Calculated properties

## 211 MAX phase Zr$_2$AlC, point defect V$_\text{Zr}^{×}$, in the zirconium-rich limit
r²SCAN results
formation energy before relaxation: 6.20 eV

## Ba$_2$Ta$_{15}$O$_{32}$ (No. 148), point defect V$_\text{O}^{×}$, O-rich growth conditions, 6c site at fractional coordinates (0, 0, 0.24)
r²SCAN results
formation energy before relaxation: 6.09 eV
change in total magnetization: 0.0 μB